First-principles data

HfZrO4 (space group Pc)
functional: GGA-PBE
volume of the conventional unit cell (12 atoms): 137.2 Å³

FeU2S5 (space group C2/c, #15)
functional: r²SCAN
unit cell volume (Z = 4): 654.4 Å³

AgAl5S8 (space group F-43m, #216)
functional: HSE
unit cell volume (56 atoms): 1034 Å³
volume per atom: 18.46 Å³

Ta2ZnSi (space group Pmmm, #47)
functional: PET-OMat-S (machine-learned potential)
cell volume: 63.43 Å³
number of atoms in the cell: 4
volume per atom: 15.86 Å³

Ga3B2NP4 (space group R3m, #160)
functional: HSE
unit-cell volume (hexagonal axes, Z = 3): 445.7 Å³

Ca2PdH6 (space group Fm-3m)
functional: r²SCAN
unit cell volume: 373.7 Å³
number of formula units Z: 4

Y5CSe4 (space group I4/m, #87)
functional: DFT-LDA
unit cell volume (20 atoms): 421.8 Å³

PdPt4 (space group C2/m)
functional: EAM (force field)
volume of the unit cell (Z = 2): 149.3 Å³

HfNbCr4 (space group F-43m, #216)
functional: r²SCAN
cell volume (24 atoms): 340.1 Å³

CaB2O4 (space group P21)
functional: r²SCAN
conventional cell volume: 251.2 Å³
number of formula units Z: 4

KLu2FeS6 (space group R-3, #148)
functional: r²SCAN
unit-cell volume (hexagonal axes): 722.4 Å³
number of atoms in the cell: 30

Sc3BiN (space group Pm-3m)
functional: GGA-PBEsol
volume of the unit cell (Z = 1): 88.04 Å³

YScPd4Ga2 (space group P-6m2)
functional: r²SCAN
volume of the unit cell: 142.3 Å³
number of atoms in the cell: 8
volume per atom: 17.79 Å³

La9B3C6I5 (space group Pmmn, #59)
functional: r²SCAN
unit-cell volume (Z = 2): 1121 Å³
volume per atom: 24.36 Å³

CsCl-type MgPd
functional: GGA-PBEsol
cell volume (2 atoms): 31.02 Å³

Ti2GaB2 (space group Cmmm)
functional: r²SCAN
volume of the conventional unit cell: 111.8 Å³
number of atoms in the cell: 10
volume per atom: 11.18 Å³

KAuO2 (potassium aurate) (space group Cmcm, #63)
functional: r²SCAN+rVV10
volume of the conventional unit cell: 523.2 Å³
number of atoms in the cell: 32

Mn2Co4GeSi (space group R-3m)
functional: r²SCAN
conventional cell volume (hexagonal axes): 268.1 Å³
number of formula units Z: 3
volume per atom: 11.17 Å³

C4H6CoN14 (space group P-1, #2)
functional: r²SCAN+rVV10
unit cell volume: 495.5 Å³
number of atoms in the cell: 50
volume per atom: 9.910 Å³

Zr3O (space group P6322, #182)
functional: r²SCAN
cell volume (Z = 2): 143.8 Å³
volume per atom: 17.97 Å³

LiNbN2 (space group Fdd2)
functional: r²SCANh
unit cell volume: 323.2 Å³
number of formula units Z: 8
volume per atom: 10.10 Å³

LiBa4Bi3O12 (space group Im-3m, #229)
functional: HSE
volume of the conventional unit cell (Z = 2): 609.6 Å³
volume per atom: 15.24 Å³

Ag2AuIn (space group Fm-3m, #225)
functional: MACE-MPA-0 (machine-learned potential)
cell volume V (16 atoms): 303.7 Å³

SbAl2B2As5 (space group R3m, #160)
functional: MACE-MPA-0 (machine-learned potential)
cell volume (hexagonal axes, 30 atoms): 633.5 Å³